DFT results

r2SCAN meta-GGA gives Co1 Pt2 (Cmcm) a first-neighbor distance r(Co–Pt) of 2.58 Å. r2SCAN meta-GGA gives SrPtAuIn2 (P4/nmm) a first-neighbor distance r(Pt–In) of 2.62 Å, a first-neighbor distance r(Au–In) of 2.77 Å and a first-neighbor distance r(Sr–Au) of 3.53 Å.